r²SCAN+rVV10 predicts that monoclinic Y2Pd6Al [No. 12] has a volume of the unit cell of 316.3 Å³ and a number of formula units Z of 2.